- beta-HgS (space group F-43m), holes: r2SCAN+SOC (remark: The undoped crystal's own electrons and holes change the coefficient by 10 μV/K or more up to 10¹⁹ per cm³ at 300 K, up to 10²⁰ at 600 K and up to 10²⁰ at 900 K, and the second set's often at heavier doping and lower temperature too. Those values, of which some even have their sign reversed, hang on the gap, and on giving electrons and holes the same relaxation time. r2SCAN usually makes a gap too narrow. HSE06 gives these bands a gap of 0.37 eV) Seebeck coefficient at 300 K (doping 1e+18 per cm³) -53 μV/K, Seebeck coefficient at 300 K (doping 1e+19 per cm³) 170 μV/K, Seebeck coefficient at 300 K (doping 1e+20 per cm³) 170 μV/K, Seebeck coefficient at 300 K (doping 1e+21 per cm³) 52 μV/K
- sulvanite-type Cu3TaS4, electrons as charge carriers: HSE06+SOC Seebeck coefficient at 300 K (doping 1e+18 per cm³) -637 μV/K, Seebeck coefficient at 300 K (doping 1e+19 per cm³) -439 μV/K, Seebeck coefficient at 300 K (doping 1e+20 per cm³) -245 μV/K, Seebeck coefficient at 300 K (doping 1e+21 per cm³) -85 μV/K
- CuC2NH2Br (space group P-1), electrons as charge carriers: r2SCAN+SOC (remark: The undoped crystal's own electrons and holes change the coefficient by 10 μV/K or more up to 10¹⁹ per cm³ at 900 K, and the second set's often at heavier doping and lower temperature too. Those values hang on the gap, and on giving electrons and holes the same relaxation time. r2SCAN usually makes a gap too narrow. HSE06 gives these bands a gap of 2.04 eV) Seebeck coefficient at 300 K (doping 1e+18 per cm³) -686 μV/K, Seebeck coefficient at 300 K (doping 1e+19 per cm³) -488 μV/K, Seebeck coefficient at 300 K (doping 1e+20 per cm³) -290 μV/K, Seebeck coefficient at 300 K (doping 1e+21 per cm³) -97 μV/K
- AgBS2 (space group R3c), holes: r2SCAN+SOC Seebeck coefficient at 300 K (doping 1e+18 per cm³) 619 μV/K, Seebeck coefficient at 300 K (doping 1e+19 per cm³) 421 μV/K, Seebeck coefficient at 300 K (doping 1e+20 per cm³) 226 μV/K, Seebeck coefficient at 300 K (doping 1e+21 per cm³) 61 μV/K
- AuSiAs (space group C2), electrons: HSE06+SOC Seebeck coefficient at 300 K (doping 1e+18 per cm³) -478 μV/K, Seebeck coefficient at 300 K (doping 1e+19 per cm³) -294 μV/K, Seebeck coefficient at 300 K (doping 1e+20 per cm³) -146 μV/K, Seebeck coefficient at 300 K (doping 1e+21 per cm³) -44 μV/K
- MgCd4S5 (space group I-4), hole carriers: r2SCAN+SOC Seebeck coefficient at 300 K (doping 1e+18 per cm³) 617 μV/K, Seebeck coefficient at 300 K (doping 1e+19 per cm³) 420 μV/K, Seebeck coefficient at 300 K (doping 1e+20 per cm³) 233 μV/K, Seebeck coefficient at 300 K (doping 1e+21 per cm³) 83 μV/K
- C4H7N8NaO3 (space group P-1), electrons as charge carriers: HSE06+SOC Seebeck coefficient at 300 K (doping 1e+18 per cm³) -669 μV/K, Seebeck coefficient at 300 K (doping 1e+19 per cm³) -471 μV/K, Seebeck coefficient at 300 K (doping 1e+20 per cm³) -273 μV/K, Seebeck coefficient at 300 K (doping 1e+21 per cm³) -84 μV/K
- CsH2PO2 (space group Pnma), holes: r2SCAN+SOC (remark: The holes are so heavy that they may hop rather than move in bands, which the calculation assumes) Seebeck coefficient at 300 K (doping 1e+18 per cm³) 761 μV/K, Seebeck coefficient at 300 K (doping 1e+19 per cm³) 562 μV/K, Seebeck coefficient at 300 K (doping 1e+20 per cm³) 364 μV/K, Seebeck coefficient at 300 K (doping 1e+21 per cm³) 164 μV/K
- La4N2S3 (space group C2/m), hole carriers: HSE06+SOC Seebeck coefficient at 300 K (doping 1e+18 per cm³) 566 μV/K, Seebeck coefficient at 300 K (doping 1e+19 per cm³) 370 μV/K, Seebeck coefficient at 300 K (doping 1e+20 per cm³) 187 μV/K, Seebeck coefficient at 300 K (doping 1e+21 per cm³) 71 μV/K
- hexagonal Rb3Bi (space group P63/mmc), hole carriers: HSE06+SOC Seebeck coefficient at 300 K (doping 1e+18 per cm³) -47 μV/K, Seebeck coefficient at 300 K (doping 1e+19 per cm³) -26 μV/K, Seebeck coefficient at 300 K (doping 1e+20 per cm³) 150 μV/K, Seebeck coefficient at 300 K (doping 1e+21 per cm³) 147 μV/K
- Ba3CaSn2O6 (space group P-3m1), holes: HSE06+SOC Seebeck coefficient at 300 K (doping 1e+18 per cm³) 462 μV/K, Seebeck coefficient at 300 K (doping 1e+19 per cm³) 268 μV/K, Seebeck coefficient at 300 K (doping 1e+20 per cm³) 103 μV/K, Seebeck coefficient at 300 K (doping 1e+21 per cm³) 26 μV/K
- Ba2Ca2BiSbS (space group I4mm), holes: r2SCAN+SOC (remark: The undoped crystal's own electrons and holes change the coefficient by 10 μV/K or more up to 10¹⁸ per cm³ at 600 K and up to 10¹⁹ at 900 K, and the second set's often at heavier doping and lower temperature too. Those values hang on the gap, and on giving electrons and holes the same relaxation time. r2SCAN usually makes a gap too narrow. HSE06 gives these bands a gap of 0.56 eV) Seebeck coefficient at 300 K (doping 1e+18 per cm³) 398 μV/K, Seebeck coefficient at 300 K (doping 1e+19 per cm³) 211 μV/K, Seebeck coefficient at 300 K (doping 1e+20 per cm³) 72 μV/K, Seebeck coefficient at 300 K (doping 1e+21 per cm³) 16 μV/K
- InGaAs2 (space group I-42d), electrons: r2SCAN+SOC (remark: The undoped crystal's own electrons and holes change the coefficient by 10 μV/K or more up to 10¹⁸ per cm³ at 900 K, and the second set's often at heavier doping and lower temperature too. Those values hang on the gap, and on giving electrons and holes the same relaxation time. r2SCAN usually makes a gap too narrow. HSE06 gives these bands a gap of 0.80 eV) Seebeck coefficient at 300 K (doping 1e+18 per cm³) -103 μV/K, Seebeck coefficient at 300 K (doping 1e+19 per cm³) -35 μV/K
- R-Nb2O5 (space group C2/m), holes: HSE06+SOC Seebeck coefficient at 300 K (doping 1e+18 per cm³) 669 μV/K, Seebeck coefficient at 300 K (doping 1e+19 per cm³) 471 μV/K, Seebeck coefficient at 300 K (doping 1e+20 per cm³) 276 μV/K, Seebeck coefficient at 300 K (doping 1e+21 per cm³) 113 μV/K
- CaYCuTe3 (space group P21/m), hole carriers: HSE06+SOC Seebeck coefficient at 300 K (doping 1e+18 per cm³) 446 μV/K, Seebeck coefficient at 300 K (doping 1e+19 per cm³) 256 μV/K, Seebeck coefficient at 300 K (doping 1e+20 per cm³) 114 μV/K, Seebeck coefficient at 300 K (doping 1e+21 per cm³) 25 μV/K
- Mg3Te2Se (space group Cc), electrons: HSE06+SOC Seebeck coefficient at 300 K (doping 1e+18 per cm³) -282 μV/K, Seebeck coefficient at 300 K (doping 1e+19 per cm³) -113 μV/K, Seebeck coefficient at 300 K (doping 1e+20 per cm³) -52 μV/K